DFT results

[r2SCAN+rVV10] ordered SnSe0.5S1.5 (P-1): monolayer ionization energy = 6.81 eV, monolayer electron affinity = 5.23 eV, single-layer thickness (outermost atoms, center to center) = 3.24 Å, lattice strain on going from bulk to free-standing monolayer = -0.2 %, interlayer distance in the bulk crystal = 6.13 Å, distance of closest approach between atoms of different layers = 3.65 Å
[r2SCAN+rVV10] HfSe2 (R-3m): monolayer ionization energy = 5.90 eV, monolayer electron affinity = 4.94 eV, single-layer thickness (outermost atoms, center to center) = 3.12 Å, lattice strain on going from bulk to free-standing monolayer = 0.0 %, interlayer distance in the bulk crystal = 6.36 Å, distance of closest approach between atoms of different layers = 3.90 Å
[r2SCAN+rVV10] ZnTi2Sn2O7 (C2/c): monolayer ionization energy = 6.44 eV, monolayer electron affinity = 2.48 eV, single-layer thickness (outermost atoms, center to center) = 5.12 Å, interlayer distance in the bulk crystal = 5.05 Å, distance of closest approach between atoms of different layers = 3.00 Å